P-3m1 Ca(OH)2(0001) on Fm-3m CoSi2(111)
functional: r²SCAN+rVV10
remark: an idealized interface; this method failed its lab check
relaxed-ion inverse interface capacitance: 2.1 m²/F
additional equivalent oxide thickness (EOT) including ionic relaxation: 0.7 Å